{"formula": "TiReSSe3", "sg": "P3m1", "xc": "BEEF-vdW", "remark": "another spin order may be lower", "magnetic moment [μB per formula unit]": 0.55}
{"formula": "Hf5Ge3", "sg": "P63/mcm", "xc": "DFT-PBEsol", "total magnetic moment per formula unit [μB]": 0.00}
{"formula": "Rh6CoPt intermetallic", "sg": "Cmmm, #65", "xc": "HSE03", "remark": "another spin order may be lower", "magnetic moment [μB per formula unit]": 4.55}
{"formula": "CuPt4Ni3 intermetallic", "sg": "I4/mmm, #139", "xc": "r2SCAN+rVV10", "remark": "another spin order may be lower", "net magnetic moment [μB/formula unit]": 4.13}
{"formula": "FeIr2In7", "sg": "Fmm2", "xc": "DFT-PBE", "remark": "another spin order may be lower", "net magnetic moment [μB per formula unit]": 2.15}
{"formula": "Bi1 F1 Se2 Sr1", "sg": "P21/m, #11", "xc": "r2SCAN+rVV10", "magnetic moment [μB/formula unit]": 0.00}
{"formula": "Li2NiZnSb2 (lithium nickel zinc antimonide)", "sg": "F-43m, #216", "xc": "DFT-r2SCAN", "magnetic moment [μB/formula unit]": 0.00}
{"formula": "stannous iodide (SnI2)", "sg": "C2/m, #12", "xc": "r2SCAN+rVV10", "total spin moment [μB/formula unit]": 0.00}
{"formula": "La2Ni5Cu12", "sg": "R-3m", "xc": "DFT-r2SCAN", "net magnetic moment [μB per formula unit]": 0.91}
{"formula": "BaZnCoF7 (barium zinc cobalt fluoride)", "sg": "P21/c, #14", "xc": "r2SCAN+U", "total magnetic moment per formula unit [μB]": 0.00}
{"formula": "K4Ni3O6", "sg": "C2/m", "xc": "DFT-r2SCAN", "total spin moment per formula unit [μB]": 2.00}
{"formula": "Cs2KH3 (cesium potassium hydride)", "sg": "P4/mmm, #123", "xc": "r2SCAN+rVV10", "total spin moment [μB/formula unit]": 0.00}
{"formula": "pyrite-type Ir3Te8", "sg": "R-3, #148", "xc": "DFT-r2SCAN", "net moment [μB/formula unit]": 0.00}
{"formula": "HfPtZn intermetallic", "sg": "Pnma, #62", "xc": "DFT-r2SCAN", "net moment [μB/formula unit]": 0.00}
{"formula": "HfInGa2 intermetallic", "sg": "P2/m, #10", "xc": "DFT-r2SCAN", "total magnetic moment [μB per formula unit]": 0.00}
{"formula": "trisodium arsenide (Na3As)", "sg": "Fm-3m, #225", "xc": "DFT-r2SCAN", "net magnetic moment [μB/formula unit]": 0.00}
{"formula": "Cd2ZnPuO6", "sg": "R3", "xc": "DFT-r2SCAN", "magnetic moment [μB/formula unit]": 0.00}
{"formula": "CrFe2Pd2", "sg": "Fmmm", "xc": "DFT-r2SCAN", "remark": "doubtful; another spin order may be lower", "net magnetic moment [μB/formula unit]": 3.06}
{"formula": "Mn2RuCu intermetallic", "sg": "P4/mmm, #123", "xc": "DFT-r2SCAN", "magnetic moment [μB per formula unit]": 0.00}
{"formula": "W2MnSe4Te2", "sg": "P3m1", "xc": "HSE12", "remark": "not the ground state", "net moment per formula unit [μB]": 3.33}
{"formula": "AcPuZrO6 (actinium plutonium zirconium oxide)", "sg": "P-31c, #163", "xc": "DFT-r2SCAN", "total spin moment [μB/formula unit]": 0.00}
{"formula": "As1 F4 Hg1", "sg": "P-1, #2", "xc": "DFT-r2SCAN", "magnetic moment [μB/formula unit]": 0.00}
{"formula": "MoFe2Pt3 intermetallic", "sg": "P4/mmm, #123", "xc": "DFT-HSE06", "remark": "other calculations of this phase find no net moment", "net moment [μB/formula unit]": 7.43}
{"formula": "B3 aluminum monophosphide", "xc": "r2SCAN+rVV10", "net moment per formula unit [μB]": 0.00}
{"formula": "LaGd2Al3Te6 (lanthanum gadolinium aluminum telluride)", "sg": "P1, #1", "xc": "DFT-r2SCAN", "remark": "another spin order may be lower", "magnetic moment per formula unit [μB]": 14.00}
{"formula": "S1 Se1 V1", "sg": "P-3m1, #164", "xc": "r2SCAN+rVV10", "remark": "another spin order may be lower", "total spin moment per formula unit [μB]": 0.93}
{"formula": "Ge1 Mn2 Se5", "sg": "Pm, #6", "xc": "r2SCAN+rVV10", "remark": "the magnetic order is undecided", "magnetic moment [μB/formula unit]": 6.13}
{"formula": "lambda-ditantalum pentoxide", "xc": "DFT-r2SCAN", "total magnetic moment per formula unit [μB]": 0.00}
{"formula": "Hf2Zr2VSe10 (hafnium zirconium vanadium selenide)", "sg": "C2/m, #12", "xc": "SOGGA", "remark": "another spin order may be lower", "magnetic moment per formula unit [μB]": 1.19}
{"formula": "LaRhBiO6", "sg": "P312", "xc": "OFR2", "remark": "another spin order may be lower", "total magnetic moment per formula unit [μB]": 1.00}
{"formula": "HfTaNbO7", "sg": "P1", "xc": "r2SCAN+rVV10", "magnetic moment [μB/formula unit]": 0.00}
{"formula": "Cs2TlRuF6 (cesium thallium ruthenium fluoride)", "sg": "Fm-3m, #225", "xc": "DFT-r2SCAN", "remark": "the magnetic order is undecided", "total spin moment [μB/formula unit]": 1.0}